DFT results

| formula | symmetry | system | theory | result |
|---|---|---|---|---|
| CsNb2O4 | Pmm2 | compare: mixture | LDA | volume in the local-density approximation 15.33 Å3/atom; E_f (LDA) -2.717 eV per atom; highest LDA on-site magnetic moment 0.00 μB |
| Zr2AlC MAX phase | P63/mmc | compare: mixture | LDA | volume in the local-density approximation 16.66 Å3/atom; E_f (LDA) -0.703 eV per atom |